First-principles data

Compound & Space group & System & Functional & Remark & Result \\
\hline
Ba3(BO3)P & #194 & Va_P, in the growth regime where the defect forms most readily & r2SCAN with HSE06 band edges & further charges may be stable & ΔEf(q = +2) with the Fermi energy at the VBM -1.60 eV; ΔEf(q = +1) with the Fermi energy at the VBM -0.71 eV \\
FeNi14Rh & #38 & - & DFT-r2SCAN & - & Fe local moment 3.15 Bohr magnetons; Rh local moment 0.73 Bohr magnetons \\
α-quartz SiO2 & #154 & C_Si-Va_Si pair & DFT-HSE06 & the host may rearrange around C_Si–v_Si(-1); C_Si–v_Si(-2) has rearranged away from the named sites; the host may rearrange around C_Si–v_Si(-2); C_Si–v_Si(-2) may not be converged; C_Si–v_Si can rearrange into a lower defect & (−/2−) double acceptor level above the valence band 4.02 eV; (−/2−) double acceptor level below the conduction band 3.76 eV \\
C18H13N5 & #2 & - & r2SCAN+rVV10 & - & mh at 10° to [100] 8.7 m_0; hole mass 19° off the (010) normal 18 m_0 \\